Computed values

Calculations on Pd6GaAl (Cmmm) with r²SCAN yield an unscreened plasma frequency of 4.49 eV, a Fermi velocity v_F (rms) of 5.30 ×10⁵ m/s, a ρλ of 13.8 ×10⁻¹⁶ Ω m², a lowest plasma frequency ω_p of 4.24 eV, a plasma frequency along the direction where it is highest of 4.65 eV and a resistivity scaling figure of merit ρλ for the best axis of 12.3 ×10⁻¹⁶ Ω m².
Calculations on SrPd2As2 (strontium palladium arsenide) (I4/mmm, No. 139) with r²SCAN yield a bare conduction-electron plasma energy E_p of 4.59 eV, a minimum principal-axis bare plasma energy ħω_p,min of 2.94 eV, a position of the lowest plasmon resonance of 11.23 eV, a −Re(ε)/Im(ε) at a wavelength of 633 nm of 0.37, an absorptance averaged over the solar spectrum in the opaque limit of 40 % and a luminous transmittance of a 10 nm thick film of 43 %.
Calculations on an As_Se center in Cu2MoSe4 (copper molybdenum selenide) (P-42m, No. 111) with HSE yield a (-/0) thermodynamic transition level above the valence band edge of 0.85 eV and a (-/0) thermodynamic transition level below the conduction band edge of 0.50 eV.
With r²SCAN+rVV10 shifted to the HSE06 gap, we obtain for Tl3Ce3PaS8 (R-3m) an ordinary refractive index at 589 nm of 2.40 and a refractive index n in the crystallographic c direction at λ = 589 nm of 2.44.
Calculations on PuMnGe (plutonium manganese germanide) (P6_3/mmc, No. 194) with r²SCAN yield an interband ε_2 at 3 eV of 16 and an interband ε_2 at 5 eV of 10.
Calculations on SrGa2I6 (R3) with r²SCAN+rVV10 yield a strontium electric field gradient (V_zz) of -2.37 ×10²¹ V/m², a quadrupole asymmetry parameter for strontium of 0.00, a magnitude of C_Q(Sr) of 17.5 MHz and a Sr NQR frequency ν_NQR (highest line) of 2.92 MHz.
With r²SCAN with HSE06 band edges, we obtain for a N_O center in Li2HfO3 (lithium metahafnate) (C2/c, No. 15) (site 4c at 0.25 0.25 0) (remark: further charges may be stable) an emission FWHM at 300 K for electron capture in charge state 0 of 0.73 eV.
Calculations on NbWNi14 intermetallic (P4/mmm, No. 123) with r²SCAN + spin-orbit coupling yield a spin magnetization of 0.25 T.
Experiment gives TiSi2 (Fddd) a resistivity of 18 μΩ cm (298 K). Calculations on C54 titanium disilicide with r²SCAN yield an intrinsic resistivity at 300 K of 11.0 micro-ohm cm.
With r²SCAN+rVV10, we obtain for NaRuH2Cl8 (C2/m) a computed VBM–CBM gap of 0.82 eV.
With r²SCAN+rVV10, we obtain for C4H4BrKN2O3 (P2_1/c, No. 14) an elastic stiffness C46 of -1.5 GPa.
Calculations on Sr8Cu7ZnF32 (strontium copper zinc fluoride) (Immm, No. 71) with r²SCAN+U (remark: the magnetic order is undecided) yield a net magnetization of 0.02 Bohr magnetons per atom.
With r²SCAN+rVV10 with HSE06 band edges, we obtain for a V_O center in Sr4SbAsO (I4mm, No. 107) (in the growth that favours it most) (remark: further charges may be stable) a formation energy (charge +2, Fermi level at VBM) of -0.88 eV, a formation energy (charge +1, Fermi level at VBM) of -0.85 eV and a formation energy (charge 0, Fermi level at VBM) of 0.63 eV.
With r²SCAN, we obtain for Sc2RhZn intermetallic (Pmma, No. 51) a closest Sc–Rh contact distance of 2.75 angstrom and a closest Sc–Zn contact distance of 2.84 angstrom.
With PBEsol + spin-orbit coupling, we obtain for Y3RhAu2In3 intermetallic (P-62m, No. 189) a plasma frequency of 3.4 eV, an RMS Fermi speed of 0.39 ×10⁶ m/s, a sum of the spin-up and spin-down DOS at the Fermi energy of 0.62 per eV per atom, an electron-phonon coupling strength of 0.48, a transport e-ph coupling strength (λ_tr) of 0.64 and a median phonon energy weighted by α_tr²F(ω)/ω of 8.2 meV.
Calculations on Rb2CuVS4 (rubidium copper vanadium sulfide) (Fddd, No. 70) with r²SCAN+rVV10 yield a hole effective mass along the a axis of 0.92 m_0, a hole effective mass along the b axis of 4.5 m_0 and a hole effective mass along the c axis of 40 m_0.
With r²SCAN, we obtain for Cr2AlC (R-3m) an average self-force constant of Cr of 234 N/m, an average self-force constant of Al of 98 N/m and an average self-force constant of C of 280 N/m.
With r²SCAN, we obtain for Au2ZnAl (C2/m) an interband ε_2 at 3 eV of 9.8 and an interband ε_2 at 5 eV of 3.1.
Calculations on Ti3RuSe6 (titanium ruthenium selenide) (R-3, No. 148) with r²SCAN yield a G of 52.8 GPa, an elastic modulus of 126 GPa, a lateral contraction ratio ν of 0.19, a calculated density of 6.07 g cm⁻³ and a bulk modulus of elasticity of 67.5 GPa.
With r²SCAN, we obtain for Sr3In2Ge4 (strontium indium germanide) (C2/m, No. 12) an interband ε_2 at 3 eV of 21 and an interband ε_2 at 5 eV of 6.3.
Calculations on TaTiMoPt intermetallic (I4/mmm, No. 139) with PBEsol+DMFT yield a computed VBM–CBM gap of 0.00 eV.
Calculations on Gd2HfO5 (gadolinium hafnium oxide) (Cmcm, No. 63) with r²SCAN yield a magnitude of C_Q(Hf) of 1616 MHz and a Hf NQR frequency ν_NQR (highest line) of 309 MHz.
With r²SCAN, we obtain for Mg substituting for Ag in Rb2AgFeF6 (Fm-3m) (1 in 4) (remark: not the ground state) an a of 8.541 angstrom, a mean distance between the dopant and its 6 nearest neighbours of 2.084 angstrom and a relative change in volume per atom of -3.588 %.
With r²SCAN+rVV10, we obtain for Bi2MnTe4 (manganese bismuth telluride) (R-3m, No. 166) a bismuth electric field gradient (V_zz) of 2.61 ×10²¹ V/m², a quadrupole asymmetry parameter for bismuth of 0.00, a magnitude of C_Q(Bi) of 26.6 MHz, a Bi NQR frequency ν_NQR (highest line) of 4.43 MHz, a manganese electric field gradient (V_zz) of 0.39 ×10²¹ V/m² and a quadrupole asymmetry parameter for manganese of 0.00.